Compound, Space group, Method, Remark, M_tot [μB per formula unit]
In3AlAs4, I-42m, r2SCAN, -, 0.00
AgVTe3O12, P2, PBE+U, -, 0.00
PaU2O6, Immm, r2SCAN+U, -, 0.00
ZnIn2SnP4, I-4, r2SCAN, -, 0.00
NbWCo, Imma, r2SCAN, -, 0.00
InMnVO6, P42nm, PBE+U, another spin order may be lower, 3.00
Ta2SnC, P63/mmc, r2SCAN, -, 0.00
CaCdSeS, P3m1, r2SCAN+rVV10, -, 0.00
ferric antimonate (FeSbO4), I-4m2, r2SCAN+U, -, 0.00
CdCl2-type cobaltous chloride, R-3m, LDA+U, other calculations of this phase find no net moment, 3.0
AgTl2CrCl6, C2/m, mBEEF, other calculations of this phase find no net moment, 3.0
Fe6BSi2, P-62m, r2SCAN, -, 13.37
KTiTe2, R3m, LDA, -, 0.00
SrBiO2I, C2/m, r2SCAN+rVV10, -, 0.00
K2NbOBr4, P4mm, r2SCAN+rVV10, -, 0.00
Pd3Ga2O6, C2/m, r2SCAN, -, 0.00
α-mercury(II) sulfide, -, r2SCAN+rVV10, -, 0.00
C4H8O8V, Aea2, r2SCAN+U+rVV10, -, 1.00
Zn3BeS4, R3m, r2SCAN+rVV10, -, 0.00
Hf24CrGe15, Imm2, r2SCAN, -, 2.44
RbNbI3, P63/mmc, r2SCAN+rVV10, -, 0.00
Tl2CoF6, C2/m, r2SCAN+U, -, 0.00
CsTmZnTe3, Cmcm, r2SCAN+rVV10, 4f moments left out, 0.00
Ga3AlN4, P-43m, r2SCAN, -, 0.00
AgScSn2S6, C2/m, r2SCAN, -, 0.00
Fe5NiSnGe, Amm2, TPSS, another spin order may be lower, 11.87
c-boron nitride, -, r2SCAN, -, 0.00
Cu2CdSnO4, C2, HSE06+D3(BJ), another spin order may be lower, 1.00
LiAg2VS4, I-4, r2SCAN, -, 0.00
Sr2MnWO6, Fm-3m, r2SCAN, other calculations of this phase find no net moment, 4.26
D022 Mn3Ga, I4/mmm, revPBE, -, 1.62
Nb2AuN, Cmcm, r2SCAN, -, 0.00